First-principles data

MgGeN₂ in R3m, no. 160 by TPSS → unit cell volume (hexagonal axes) 144.4 Å³, number of atoms in the cell 12
WRu₃O₈ in P2/m, no. 10 by PET-OMat-S (machine-learned potential) → unit cell volume 132.4 Å³, number of formula units Z 1
Ba2Pt2Pd2Sb3 in I-4m2 by DFT (PBEsol) → unit cell volume (18 atoms) 446.3 Å³
Mg₄Cu₃In in P4/mmm, no. 123 by r²SCAN+D3(BJ) → unit cell volume 131.3 Å³, number of atoms in the cell 8
Cd2ZnI6 in P21/c by DFT (r2SCAN) → unit cell volume (36 atoms) 1395 Å³
TlYI4 in P21/c by DFT (r2SCAN) → unit cell volume 1161 Å³, number of formula units Z 4
Pd₂Au₈InSn in P1̄, no. 2 by DFT (PBEsol) → unit cell volume (12 atoms) 206.5 Å³
GaAl₂P₃ in P3m1, no. 156 by DFT (r2SCAN) → unit cell volume (6 atoms) 123.5 Å³